Calculated properties

[r2SCAN+rVV10] Zr₂₄P₈H (P2, monoclinic): net magnetic moment = 0.00 μB per atom
[PET-OMat-S (machine-learned potential)] Y₂Fe₂CSi₂ (C2/m, monoclinic), 6 GPa: lowest optical phonon at the zone centre (negative if imaginary) = 160.1 cm⁻¹
[r2SCAN] Sc2RuZn (P4/mmm): mean Bader basin volume (Sc) = 11.0 Å³, mean Bader basin volume (Ru) = 24.9 Å³, mean Bader basin volume (Zn) = 22.9 Å³
[r2SCAN] Hf₄AlC₃ (P6₃/mmc, hexagonal): percent change of axes for 1 percent of volume (a) = 0.31, percent change of axes for 1 percent of volume (c) = 0.38
[r2SCAN+rVV10] K₄Y₃USe₈ (R3̄m, rhombohedral): mean Bader basin volume (K) = 21.2 Å³, mean Bader basin volume (Y) = 15.5 Å³, mean Bader basin volume (U) = 22.4 Å³, mean Bader basin volume (Se) = 38.8 Å³
[HISS] CsCl-type RhIn (Pm3̄m, cubic), (110)-plane biaxial strain: +1.6%, cell clamped out of plane: lowest optical phonon at the zone centre (negative if imaginary) = 157.4 cm⁻¹
[derived from AMSET without the carriers' screening of phonons (r2SCAN's bands fitted to HSE06's, with spin-orbit coupling), and from the phonons' Boltzmann equation (r2SCAN+rVV10)] K₂Te₃ (Pnma, orthorhombic): peak figure of merit with holes at 600 K for the lattice scaled from 300 K = 0.674
[r2SCAN] KNaNdTaO₅ (P4/nmm, tetragonal): highest polar longitudinal frequency = 850 cm-1
[r2SCAN] Fe6PtInN (I-4m2): formation energy = 0.01 eV per atom
[r2SCAN+U+rVV10] Rb2LiVCl6 (C2/m): calculated band gap = 1.65 eV
[r2SCAN+rVV10 with HSE06 band edges] Fm3̄m Ni(110)/Imma Zn₂SnO₄(010) [spinel (110)] interface (remark: this method failed a lab check: a barrier's change between two metals on one substrate): electron barrier = 0.66 eV, hole barrier = 2.15 eV
[r2SCAN+U] ScMoF₆ (Fm3̄m, cubic): bulk modulus = 101 GPa
[r2SCAN] ZnGa₁₂Al₆ (R3̄, rhombohedral): states at the Fermi level = 0.34 per eV per atom
[r2SCAN + spin-orbit coupling] Cu₄SnP₁₀ (R3m, rhombohedral): valence spin splitting = 0.00 meV, conduction spin splitting = 0.00 meV, conduction spin splitting coefficient α = 0.11 eV Å
[r2SCAN with HSE06 band edges] LiTa₃O₈ (C2/c, monoclinic), F atom occupying an O lattice site, site (0.15, 0.05, 0.06), multiplicity 8, Wyckoff letter f (remark: further charges may be stable): emission width at 300 K (hole capture at charge 0) = 0.70 eV
[r2SCAN+U+rVV10] FeThCl₆ (C2/c, monoclinic): mean Bader charge (Fe) = 1.36 e, mean Bader charge (Th) = 2.62 e, mean Bader charge (Cl) = -0.66 e